DFT results

* PbNbS₂ in P6₃/mmc, hexagonal: r2SCAN states at the Fermi level 0.30 per eV per atom